Simulation summary

When ZrTe2 (P21/m) is calculated with DFT-PBEsol, the cell volume V (Z = 2) is 167.3 Å³.
We ran r²SCAN+U on SrCrO2 (P4/mmm) and found that its unit cell volume (4 atoms) is 54.56 Å³.
We ran PET-OMAD-S+D3(BJ) (machine-learned potential) on cadmoselite (CdSe) and found that its cell volume V is 109.1 Å³ and its number of atoms in the cell is 4.
When the silver scandium indium bromide Ag$_{2}$ScInBr$_{6}$ (R3) is calculated with PET-MAD-S 1.6 (machine-learned potential), the volume of the conventional unit cell (hexagonal axes, 30 atoms) is 895.3 Å³.
We ran r²SCAN+rVV10 on C$_{8}$H$_{14}$ClNO (P2$_{1}$) and found that its conventional cell volume (50 atoms) is 447.5 Å³.
When Cs$_{2}$SbOF$_{5}$ (I4mm) is calculated with DFT-PBEsol, the unit-cell volume is 389.6 Å³, the number of formula units Z is 2 and the volume per atom is 21.65 Å³.
When PbSi2Ge3 (C2221) is calculated with DFT-PBE, the volume of the unit cell (24 atoms) is 602.2 Å³ and the volume per atom is 25.09 Å³.
When the rubidium lithium selenide RbLiSe (P4/nmm) is calculated with HSEsol, the cell volume (Z = 2) is 153.7 Å³ and the volume per atom is 25.62 Å³.
When the ruthenium cobalt iridium silicide RuCoIr$_{2}$Si$_{8}$ (P2/m) is calculated with PET-OMAD-S (machine-learned potential), the cell volume V is 173.0 Å³ and the number of formula units Z is 1.
When Si$_{4}$Ge$_{3}$C (P$\bar{4}$3m) is calculated with DFT-PBE, the unit-cell volume (8 atoms) is 148.8 Å³.
We ran DFT-HSE06 on Ta2CuRuNi2Ga2 (C222) and found that its unit cell volume is 219.7 Å³ and its number of formula units Z is 2.
We ran DFT-PBEsol on the calcium cadmium aluminum oxide CaCdAl$_{8}$O$_{14}$ (C2) and found that its volume of the conventional unit cell is 590.7 Å³, its number of atoms in the cell is 48 and its volume per atom is 12.31 Å³.
When Tl$_{3}$(BH$_{4}$)Br$_{2}$ (Cmcm) is calculated with r²SCAN+rVV10, the unit cell volume (Z = 4) is 814.4 Å³.
When Hg2AlSBr2 (C2/m) is calculated with r²SCAN+rVV10, the cell volume is 685.9 Å³ and the number of formula units Z is 4.
We ran DFT-PBEsol on Cu$_{2}$In$_{2}$S$_{3}$Te (C2) and found that its cell volume V is 363.2 Å³, its number of atoms in the cell is 16 and its volume per atom is 22.70 Å³.
When AuAg$_{5}$ intermetallic (P4/mmm) is calculated with DFT-PBEsol, the cell volume V (6 atoms) is 100.1 Å³.
When In2Ga3Sb3As2 (Imm2) is calculated with r²SCAN+rVV10, the unit-cell volume (20 atoms) is 565.4 Å³ and the volume per atom is 28.27 Å³.
When Mg$_{2}$HfTiIr$_{2}$Zn$_{2}$ (P$\bar{4}$m2) is calculated with SevenNet-0 (machine-learned potential), the cell volume is 130.1 Å³ and the number of formula units Z is 1.
We ran DFT-r2SCAN on Sc3HfN4 (Cmmm) and found that its unit cell volume (16 atoms) is 182.4 Å³.
We ran r²SCAN+rVV10 on the radium magnesium fluoride RaMgF$_{4}$ (Cmcm) and found that its unit cell volume (Z = 4) is 349.7 Å³.
We ran PBE+U on the lithium niobium vanadium oxide LiNbV$_{2}$O$_{8}$ (Pmmn) and found that its volume of the conventional unit cell (Z = 2) is 302.4 Å³.
When IrCo2Al3 (Cmmm) is calculated with PET-OMat-S (machine-learned potential), the cell volume is 148.8 Å³, the number of formula units Z is 2 and the volume per atom is 12.40 Å³.
When the rubidium potassium sulfide RbKS (P$\bar{4}$3m) is calculated with DFT-r2SCAN, the conventional cell volume (Z = 4) is 437.4 Å³ and the volume per atom is 36.45 Å³.
We ran DFT-r2SCAN on NbFeSn$_{2}$ intermetallic (I4mm) and found that its unit cell volume is 158.0 Å³, its number of formula units Z is 2 and its volume per atom is 19.75 Å³.